{"formula": "Mn3CBi", "sg": "Pm-3m", "xc": "DFT-r2SCAN", "formation energy [eV/atom]": 0.0}
{"formula": "Th3Ni3Bi4", "sg": "I-43d", "xc": "DFT-r2SCAN", "density [g/cm³]": 12.06, "energy above competing phases [meV/atom]": -124, "cohesive energy [eV/atom]": 4.81}
{"formula": "ZnFe2O4 (zinc ferrite)", "sg": "P4122", "xc": "r²SCAN+U", "calculated least direct gap [eV]": 2.38, "experiment": "ZnFe2O4 (spinel, Fd-3m): smallest direct gap = 2.3 eV (optical)"}
{"formula": "SrPb2F6", "sg": "I4/mmm", "xc": "DFT-HSE06", "calculated band gap [eV]": 5.6}